DFT results

[HSE12s] Zr6N (P-31m): unit cell volume (7 atoms) = 144.6 Å³
[r²SCAN+SOC] NbMoAl6 (P4/mmm): unit cell volume = 122.5 Å³, number of atoms in the cell = 8
[DFT-r2SCAN] PbSi5Ge4C2 (Cm): unit cell volume (24 atoms) = 447.8 Å³
[DFT-r2SCAN] SrLuS2 (R-3m): unit cell volume (hexagonal axes, Z = 3) = 272.5 Å³
[DFT-r2SCAN] CrMn3 (Pm-3m): unit cell volume = 42.82 Å³, number of formula units Z = 1
[r²SCAN+rVV10] potassium pentaselenide (Cmcm): unit cell volume = 784.8 Å³, number of atoms in the cell = 28
[MACE-MPA-0 (machine-learned potential)] SnGe2Si5 (Pmm2): unit cell volume = 182.4 Å³, number of atoms in the cell = 8, volume per atom = 22.80 Å³
[DFT-PBE] WIrO4 (Cmmm): unit cell volume (12 atoms) = 136.0 Å³
[HSEsol] TlLaSe2 (P63/mmc): unit cell volume (Z = 2) = 252.8 Å³
[DFT-PBEsol] Ga2AlN2Sb (Cm): unit cell volume = 180.5 Å³, number of atoms in the cell = 12
[DFT-r2SCAN] Ca2AgGa2 (C2/m): unit cell volume = 473.6 Å³, number of atoms in the cell = 20
[PBE+U] MnV2O6 (I4/mmm): unit cell volume = 1063 Å³, number of formula units Z = 4
[DFT (LDA)] In2GaTe2Se (P-3m1): unit cell volume (6 atoms) = 150.4 Å³, volume per atom = 25.06 Å³
[PBE+U] Mn2BiI (P3m1): unit cell volume (Z = 1) = 118.0 Å³
[DFT-PBEsol] RbZn2Cl5 (C2): unit cell volume = 441.1 Å³, number of formula units Z = 2
[vdW-DF2] TaMoPt2Al4 (Pmmm): unit cell volume (Z = 1) = 132.7 Å³